Computed values

According to r2SCAN, Zr2Pd4Pt in No. 12 has a N_4d(E_F) of Zr in states/(eV·Zr atom) of 0.56, a N_4d(E_F) of Pd in states/(eV·Pd atom) of 0.11 and a N_5d(E_F) of Pt in states/(eV·Pt atom) of 0.18.